Mg3Pd5 (Cmmm) by r²SCAN -> intensity reflection coefficient at 450 nm 57 %, intensity reflection coefficient at 550 nm 63 %, intensity reflection coefficient at 633 nm 65 %, intensity reflection coefficient at 650 nm 65 %
Ti3GaC (C2/m) by r²SCAN -> intensity reflection coefficient at 450 nm 43 %, intensity reflection coefficient at 550 nm 46 %, intensity reflection coefficient at 633 nm 47 %, intensity reflection coefficient at 650 nm 47 %
Sn2AuAgPd (P4/nmm) by r²SCAN -> intensity reflection coefficient at 450 nm 71 %, intensity reflection coefficient at 550 nm 76 %, intensity reflection coefficient at 633 nm 75 %, intensity reflection coefficient at 650 nm 75 %
Ni5LaGe2 (Immm) by r²SCAN -> intensity reflection coefficient at 450 nm 47 %, intensity reflection coefficient at 550 nm 55 %, intensity reflection coefficient at 633 nm 59 %, intensity reflection coefficient at 650 nm 59 %